DFT results

r²SCAN+rVV10 predicts that Ag₃IrCl₇ (Cm) has a unit cell volume of 505.6 Å³ and a number of atoms in the cell of 22.
PET-OMat-S (machine-learned potential) predicts that Mn2B2Si (Cmmm) has a unit cell volume (Z = 2) of 87.09 Å³ and a volume per atom of 8.709 Å³.
DFT (PBEsol) gives TaCuGe (P6₃/mmc) a conventional cell volume (Z = 2) of 86.60 Å³.
r2SCAN meta-GGA gives ZrTi₃Ni₄In₂Sb₂ (C2) a conventional cell volume of 423.6 Å³ and a number of formula units Z of 2.
r²SCAN+rVV10 predicts that Y3SbSe (Pnma) has a volume of the conventional unit cell of 532.4 Å³, a number of atoms in the cell of 20 and a volume per atom of 26.62 Å³.
r²SCAN+rVV10 predicts that CsPbF3 (Ima2) has a unit cell volume (Z = 4) of 419.2 Å³ and a volume per atom of 20.96 Å³.
r2SCAN meta-GGA predicts that Zn₈S₅Te₃ (P3m1) has a conventional cell volume of 365.0 Å³ and a number of formula units Z of 1.
DFT-LDA predicts that rhombohedral Ni₃S₂ has a cell volume (hexagonal axes) of 187.0 Å³ and a number of atoms in the cell of 15.